Computed values

PET-OMat-S (machine-learned potential) run on TaAs (space group I41md) finished: conventional cell volume (8 atoms) = 141.1 Å³
SevenNet-0 (machine-learned potential) run on AlIn5P6 (space group Cm) finished: conventional cell volume (24 atoms) = 609.5 Å³
PBEsol run on MgPb3Se2Te2 (space group Cmm2) finished: conventional cell volume (Z = 2) = 484.9 Å³, volume per atom = 30.30 Å³
r2SCAN+rVV10 run on LuTeCl (space group P3m1) finished: conventional cell volume = 91.56 Å³, number of formula units Z = 1
PET-OMat-S (machine-learned potential) run on RuTa15 (space group Pm-3m) finished: conventional cell volume (16 atoms) = 286.9 Å³, volume per atom = 17.93 Å³
N12 run on Au3ZnGa2 (space group P4/mmm) (remark: doubtful: it relaxed to a cell whose proportions differ from the given one's by over 8%) finished: conventional cell volume (Z = 1) = 99.05 Å³
PBE run on Cd4YSbS2O2 (space group P4/mmm) finished: conventional cell volume (10 atoms) = 218.4 Å³
r2SCAN run on FeEuOSe (space group Cmc21) finished: conventional cell volume = 320.5 Å³, number of formula units Z = 4, volume per atom = 20.03 Å³